First-principles data

Sr₄Po₃S in Pm3̄m, No. 221 by r2SCAN+D3(BJ)-ATM => volume 36.8 Å³/atom
diiridium phosphide (110)/nickel(II) sulfide (022̄1) interface by r2SCAN+rVV10 => work of separation 2.38 J/m², shortest distance across 2.29 Å, contact potential -0.19 eV
TiNbIn2 in P4/mmm by r2SCAN meta-GGA => electrons per atom (filled shells, Ti 3d) 2.8, band centre from the Fermi level (filled shells, Ti 3d) -1.43 eV, electrons per atom (filled shells, Nb 4d) 4.5, band centre from the Fermi level (filled shells, Nb 4d) -1.89 eV, electrons per atom (filled shells, In 5s) 1.0, band centre from the Fermi level (filled shells, In 5s) -6.60 eV
lanthanum gallium telluride La₂GaTe in R3̄m, No. 166 by HSE06 hybrid DFT => density of states within about 0.2 eV of the Fermi level 0.426 states/eV per atom, mean Fermi velocity 5.265 10⁵ m/s, shear modulus (Hill average) 24.62 GPa, Young's modulus (Hill average) 63.90 GPa, energy relative to the Cmcm structure 70.24 meV/atom, Poisson's ratio (Hill average) 0.298
laurionite-type barium hydroxychloride, p-type transport by r2SCAN + spin-orbit coupling => Seebeck coefficient at 900 K (doping 1e+18 per cm³) 850 μV/K, Seebeck coefficient at 900 K (doping 1e+19 per cm³) 652 μV/K, Seebeck coefficient at 900 K (doping 1e+20 per cm³) 454 μV/K, Seebeck coefficient at 900 K (doping 1e+21 per cm³) 256 μV/K
SnGe3C2 in P3m1 by PET-OMAD-S (machine-learned potential) => volume 16.7 Å³/atom
intermetallic CrMnFe in P3m1, No. 156 by r2SCAN meta-GGA => states at the Fermi level 0.66 per eV per atom
BaSi₂P₂ in P4₂mc, No. 105, at 600 K by r2SCAN meta-GGA => frequency below which heat is carried (50%) 36 cm-1, frequency below which heat is carried (90%) 136 cm-1
Na3LiTeO5 in P-1 by r2SCAN meta-GGA => field gradient Vzz (Li) 0.121 ×10²¹ V/m², field gradient's asymmetry (Li) 0.77, quadrupole coupling size (Li) 0.117 MHz, highest NQR line (Li) 0.064 MHz, field gradient Vzz (Te) 8.56 ×10²¹ V/m², field gradient's asymmetry (Te) 0.92
intermetallic Sr₃Au₅ in Cmcm, No. 63 by r2SCAN meta-GGA => wavelength (dip in reflectance) 620 nm, reflectance (dip in reflectance) 44 %
calcium pyrovanadate in C2/m, No. 12 by r2SCAN meta-GGA => electron Frohlich coupling 4.73, electron polaron binding 337 meV, mean longitudinal polar phonon 67 meV
In3SbTe2 in Immm by r2SCAN+rVV10 => unscreened plasma energy of free electrons 5.85 eV, least unscreened plasma energy over polarisations 5.50 eV, lowest plasmon 14.10 eV, sunlight absorbed by an opaque piece 41 %, daylight through a 10 nm film 15 %, width of hyperbolic range 0.00 eV
strontium lead mercury fluoride SrPb₂HgF₈ in Pmmm, No. 47 by r2SCAN meta-GGA => distance to the next valence band 0.01 eV
TaNbO₂Br₄I₂ in Cm, No. 8 by HSE06+D3(BJ) (remark: doubtful: the cell and its end members may not have kept one structure) => energy of mixing from NbOBr2I and TaOBr2I in the C2/m structure -0.051 meV/atom
zirconium tantalum oxide ZrTa₂O₆ in P2₁/c, No. 14 by r2SCAN meta-GGA => volume 12.1 Å³/atom
intermetallic Sr₂Ca₃Ag₂ in C2/m, No. 12 by r2SCAN meta-GGA => energy above hull 18 meV/atom, cohesive energy 2.40 eV/atom, density 3.34 g/cm³
intermetallic Ba₂Ni₂Ga₃ in C2/m, No. 12 by r2SCAN meta-GGA => absorption of a small sphere in water (400 to 700 nm) 20 μm²/μm³, absorption of a small sphere in water (700 to 1350 nm) 6.9 μm²/μm³
Cs6NiSi2S8 in P-1 by r2SCAN+rVV10 => mean Bader charge (Cs) 0.81 e, mean Bader charge (Ni) 0.54 e, mean Bader charge (Si) 2.69 e, mean Bader charge (S) -1.35 e
C2N2 in Pbca, at 3 GPa by HSE06+D3 => longest distance from C to its first shell of neighbours 1.151 Å, change in volume -20.82 %
digallium pentatelluride in I4/m, No. 87 by r2SCAN+rVV10 => compliances at 0 K (S11 + S12) 20.4 1/TPa, compliances at 0 K (S13) -3.13 1/TPa, compliances at 0 K (S33) 15.0 1/TPa
SrAu4Cd2 in I4/mmm, (211) surface, ending in Au over Cd by r2SCAN meta-GGA => outer atoms move out from slab middle (Au) -0.37 Å
terbium(101̄1)/SrZrN₂(101̄4) interface by r2SCAN+rVV10 (remark: this method failed a lab check: work of separation) => work of separation 1.82 J/m²
SrAl2Ge2 in P-3m1, holes by HSE06 + spin-orbit coupling => Seebeck coefficient at 900 K (doping 1e+18 per cm³) -84 μV/K, Seebeck coefficient at 900 K (doping 1e+19 per cm³) -78 μV/K, Seebeck coefficient at 900 K (doping 1e+20 per cm³) -2 μV/K, Seebeck coefficient at 900 K (doping 1e+21 per cm³) 77 μV/K
intermetallic ScTa₅ in P6̄2m, No. 189 by WC (remark: doubtful: it includes the strain energy of another functional's geometry) => energy of formation 0.30 eV/atom
tantalum titanium nitride TaTi₂N₃ in P6₃mc, No. 186 by MACE-MPA-0 (machine-learned potential) => lowest optical phonon at the zone centre (negative if imaginary) 47.71 cm⁻¹
hafnium titanate in I4₁/a, No. 88 by HSE06 hybrid DFT => computed least direct gap 5.12 eV, computed band gap with spin-orbit coupling 4.97 eV; vs experimental value: HfTiO4 (orthorhombic, Pbcn): optical gap 3.42 eV (nanostructure, nanocrystalline sputtered film, allowed indirect transition, optical transmission)
Ba₈SrB₆N₁₂ in Pm3̄m, No. 221 by r2SCAN meta-GGA => energy above hull 0.0 meV/atom, cohesive energy 5.41 eV/atom, density 4.65 g/cm³
orthorhombic magnesium germanium nitride in Pna2₁, No. 33, 1s core orbital of nitrogen by HSE06 hybrid DFT => binding energy from the valence band top 394.18 eV
intermetallic Hf₆FeZn₂ in P6̄2m, No. 189 by r2SCAN meta-GGA => largest spin moment within a sphere 1.42 μB
VCrRu in Amm2 by r2SCAN meta-GGA => Curie temperature 1150 K, mean field temperature 1960 K, Curie Weiss temperature -1670 K, magnon bandwidth 901 meV
K₂Li(SCN)₃ in Pna2₁, No. 33 by r2SCAN + spin-orbit coupling => r2SCAN gap with the coupling 4.88 eV
Ga₄AlAsSb₄ in R3m, No. 160, point defect Ge_{Ga} (site 4 of 4), 25% Ge by OFR2 => density of states within about 0.4 eV of the Fermi level 0.214 states/eV per atom